With r2SCAN, we obtain for Gd2AgAl3 (space group R-3m) a unit cell volume (hexagonal axes) of 369.7 Å³ and a number of formula units Z of 3. Calculations on Na3UGe2Se6 (space group C2/m) with r2SCAN+rVV10 yield a unit cell volume of 583.0 Å³ and a number of formula units Z of 2. With r2SCAN+rVV10, we obtain for VLaS₄ (space group P1) a unit cell volume (72 atoms) of 1583 Å³. With r2SCAN+D4, we obtain for NbO₂ (space group P2₁/c) a unit cell volume (12 atoms) of 139.9 Å³. Calculations on InGaSb2 (space group P3m1) with PBEsol yield a unit cell volume (4 atoms) of 126.3 Å³. With PBEsol, we obtain for CdAu₂Ca (space group Fm3̄m) a unit cell volume of 325.3 Å³ and a number of formula units Z of 4. Calculations on Mn₅Ta (space group Cmmm) with PBEsol yield a unit cell volume (12 atoms) of 142.2 Å³ and a volume per atom of 11.85 Å³. With HSE06, we obtain for Zn₂MgO₃ (space group C222₁) a unit cell volume of 285.4 Å³ and a number of formula units Z of 4. Calculations on MgCu₂SiTeSe₃ (space group Cm) with HSE06 yield a unit cell volume of 377.6 Å³ and a number of atoms in the cell of 16. With PBEsol, we obtain for ZrHf₃O₈ (space group P4̄2m) a unit cell volume of 130.4 Å³, a number of formula units Z of 1 and a volume per atom of 10.87 Å³. With MACE-MPA-0 (machine-learned potential), we obtain for Ge4Te3Se (space group Pm-3m) a unit cell volume (8 atoms) of 208.0 Å³ and a volume per atom of 26.00 Å³. With r2SCAN+U, we obtain for MoV₃O₆ (space group R3) a unit cell volume (hexagonal axes, 30 atoms) of 318.0 Å³ and a volume per atom of 10.60 Å³. With MS-PBEl, we obtain for HgSnSe (space group P3m1) a unit cell volume (3 atoms) of 88.60 Å³ and a volume per atom of 29.53 Å³. With AM05, we obtain for NaNbS3 (space group R-3) a unit cell volume (hexagonal axes, 30 atoms) of 681.8 Å³. With r2SCAN+rVV10, we obtain for In3Al3SiS8 (space group C2) a unit cell volume (30 atoms) of 716.1 Å³. Calculations on BiMg₃As₂P (space group Cm) with r2SCAN+rVV10 yield a unit cell volume (42 atoms) of 934.1 Å³. With LDA, we obtain for ZnMg₅Se (space group P4/mmm) a unit cell volume of 148.4 Å³ and a number of atoms in the cell of 7. Calculations on SnSiO₄ (space group P2₁/c) with rigid-ion Morse (force field) yield a unit cell volume of 114.1 Å³, a number of formula units Z of 2 and a volume per atom of 9.511 Å³. Calculations on TaScB₄ (space group Immm) with r2SCAN yield a unit cell volume (12 atoms) of 112.3 Å³ and a volume per atom of 9.360 Å³. With r2SCAN, we obtain for AlNi₄Pt₂Ge₅ (space group I4/mmm) a unit cell volume of 322.8 Å³ and a number of formula units Z of 2. With r2SCAN, we obtain for Pd₃Ta (space group Pmmn) a unit cell volume (Z = 2) of 121.7 Å³ and a volume per atom of 15.21 Å³. With r2SCAN, we obtain for AgYbBaS₃ (space group C2/m) a unit cell volume (24 atoms) of 584.2 Å³. Calculations on PbSi₄C₅ (space group I4̄m2) with PET-OMat-S (machine-learned potential) yield a unit cell volume of 236.8 Å³, a number of atoms in the cell of 20 and a volume per atom of 11.84 Å³. Calculations on CuGaSiSe4 (space group I-4) with r2SCAN+rVV10 yield a unit cell volume (Z = 2) of 313.0 Å³ and a volume per atom of 22.36 Å³. Calculations on Pa₂Th₃Sb₄ (space group P6₃/mcm) with r2SCAN+rVV10 yield a unit cell volume of 499.3 Å³, a number of formula units Z of 2 and a volume per atom of 27.74 Å³. With r2SCAN, we obtain for AgTmSe₂ (space group P2₁2₁2₁) a unit cell volume (Z = 4) of 386.1 Å³. Calculations on HgBe₃S₃Se (space group R3m) with PBEsol yield a unit cell volume (hexagonal axes, 24 atoms) of 411.0 Å³. With r2SCAN, we obtain for WTaN₂ (space group Imm2) a unit cell volume of 84.16 Å³ and a number of atoms in the cell of 8. With r2SCAN, we obtain for BaAuP (space group I-4m2) a unit cell volume (12 atoms) of 309.7 Å³. With optPBE-vdW, we obtain for delafossite InCuO₂ (space group R3̄m) a unit cell volume (hexagonal axes, 12 atoms) of 172.2 Å³. Calculations on SnGa₅Ba₅ (space group P6̄m2) with PET-OMAD-S (machine-learned potential) yield a unit cell volume of 328.4 Å³, a number of formula units Z of 1 and a volume per atom of 29.86 Å³. With PBEsol, we obtain for SnSi₃O₈ (space group C2) a unit cell volume of 368.8 Å³ and a number of formula units Z of 2.